DFT results

Task: estimate the BEEF-vdW, on RPBE's structures result for the (100) surface of Ni3OsAs4Se4 (P1) (slab: large).
Answer: H adsorption energy (BEEF-vdW) 0.11 eV, S adsorption energy (BEEF-vdW) 0.17 eV and E_ads(H) − E_ads(S) (BEEF-vdW) -0.06 eV

Q: What does r2SCAN meta-GGA give for LaPdGe (I41md)?
A: The unscreened Drude plasma energy is 3.09 eV, the minimum unscreened plasma energy over polarizations is 2.54 eV, the lowest plasmon excitation energy is 12.16 eV, the quasi-static Q_LSPR (−ε1/ε2) at 633 nm is 0.36, the solar absorptance of an opaque sample is 46 % and the daylight transmission at 10 nm thickness is 44 %.

Task: estimate the r2SCAN+U result for La4V5Si4O22 (P-1).
Answer: elastic stiffness C11 265 GPa, elastic stiffness C12 117 GPa, elastic stiffness C13 92.8 GPa, elastic stiffness C22 245 GPa, elastic stiffness C23 119 GPa and elastic stiffness C33 307 GPa

Task: estimate the r2SCAN+rVV10 result for a two-dimensional crystal of W3MoS4Te4 (Cm) (1 monolayer).
Answer: energy of cleavage 0.30 J m⁻²

Q: What does r2SCAN meta-GGA give for VS (vanadium(II) sulfide) (Cmcm)?
A: The root-mean-square displacement of V along one axis at 0 K is 0.043 Å and the root-mean-square displacement of S along one axis at 0 K is 0.046 Å.

Task: estimate the r2SCAN+rVV10 result for the (211) surface of Sc3Ru4Bi (Im-3m).
Answer: surface energy per unit area 2.35 J m⁻²

Q: What does r2SCAN+U give for KCoPO4·H2O (Pc)?
A: The net magnetic moment μ is 0.00 μ_B/atom.

Task: estimate the r2SCAN+rVV10 result for Ca3MgO8 (R-3) (remark: doubtful: it includes the strain energy of another functional's geometry).
Answer: mixing energy relative to MgO2 and CaO2 in the Pa-3 structure 21.79 meV per atom

Q: What does r2SCAN+rVV10 give for the (0001) surface of Zr2N (R-3m)?
A: The surface energy per unit area is 2.08 J m⁻².

Task: estimate the r2SCAN+rVV10 result for glassy arsenic-tellurium-selenium (5 at.% As, 32 at.% Te and 63 at.% Se) (remark: a learned potential made the glass).
Answer: mass per unit volume 4.89 g/cm³

Q: What does r2SCAN with HSE06 band edges give for the V_S defect in SrCa5S6 (C2/m) (Wyckoff site 8j, x = 0.24, y = 0.33, z = 0.75, optimal growth conditions for forming the defect) (remark: further charges may be stable)?
A: The defect formation energy of the +2 charge state for EF at the valence band edge is -4.13 eV, the defect formation energy of the +1 charge state for EF at the valence band edge is -2.39 eV and the defect formation energy of the 0 charge state for EF at the valence band edge is 0.49 eV.

Task: estimate the r2SCAN meta-GGA result for CrNiAs (P-62m) (remark: metallic, and in good metals electrons carry most of the heat).
Answer: electronic contribution to the thermal conductivity (WF law, PBEsol, 300 K) 8.1 W/(m K), B/G 2.04, P-wave velocity VP 5.48 km/s, vt 2.98 km/s, average sound velocity 3.32 km/s, Debye temperature θD 416 K and minimum phonon thermal conductivity 1.1 W/(m K)

Q: What does r2SCAN meta-GGA give for Mg2ScCr3S8 (R-3m)?
A: The in-plane (ab) hole effective mass is 2.8 m_0 and the hole mass parallel to the c-axis is 2.9 m_0.

Q: What does r2SCAN+rVV10 give for BiInTe (Pnma)?
A: The elastic stiffness C11 is 53.3 GPa, the elastic stiffness C12 is 18.9 GPa, the elastic stiffness C13 is 19.7 GPa, the elastic stiffness C22 is 61.3 GPa, the elastic stiffness C23 is 21.5 GPa and the elastic stiffness C33 is 21.6 GPa.

Task: estimate the r2SCAN meta-GGA result for BaLaRh4 (F-43m).
Answer: Drude plasma energy ħΩ_p 4.08 eV, vF,rms 4.24 ×10⁵ m/s and ρ0 × λ 13.5 ×10⁻¹⁶ Ω m²

Task: estimate the r2SCAN meta-GGA result for BePd on c-BN(110).
Answer: interface energy E_int 3.77 J m⁻²